We ran r2SCAN on Cd<sub>2</sub>Zn<sub>2</sub>STe<sub>3</sub> in R3m, No. 160 and found that its unit cell volume (hexagonal axes) is 706.6 Å³, its number of formula units Z is 3 and its volume per atom is 29.44 Å³.
When TaNiAl2 in I-4m2 is calculated with MACE-MPA-0 (machine-learned potential), the unit cell volume is 118.0 Å³ and the number of atoms in the cell is 8.
We ran PBEsol on Mg<sub>4</sub>Ge<sub>2</sub>SnSiN<sub>8</sub> in C2, No. 5 (remark: doubtful: it relaxed to a cell whose proportions differ from the given one's by over 8%) and found that its unit cell volume is 383.6 Å³ and its number of formula units Z is 2.
We ran r2SCAN on Sr3MgIn2 in Cmmm and found that its unit cell volume is 412.0 Å³, its number of atoms in the cell is 12 and its volume per atom is 34.33 Å³.